Calculated properties

| Compound | Symmetry | Theory | Result |
|---|---|---|---|
| Ba2MnF6 | P-3m1 | HSE06 | electronic part of the relative permittivity (ε_el) 2.48; refraction index 1.57; optical anisotropy Δn 0.004; below-bandgap Fresnel reflectance 0.050; electronic polarizability 10.7 Å³ per formula unit |
| Sr3CoIrO6 | C2/c | HSE06 | electronic part of the relative permittivity (ε_el) 4.40; refraction index 2.10; optical anisotropy Δn 0.248; below-bandgap Fresnel reflectance 0.126; electronic polarizability 18.9 Å³ per formula unit |
| MoB2O6 | C2 | HSE06 | electronic part of the relative permittivity (ε_el) 2.42; wavenumber of the lowest optical phonon at the Γ point 13 cm^-1; max. Gamma-point phonon frequency (incl. LO/TO splitting) 1505 cm^-1 |
| RbLiMg7Te6Se2 | P3m1 | HSEsol | electronic part of the relative permittivity (ε_el) 3.62; wavenumber of the lowest optical phonon at the Γ point 34 cm^-1; max. Gamma-point phonon frequency (incl. LO/TO splitting) 371 cm^-1 |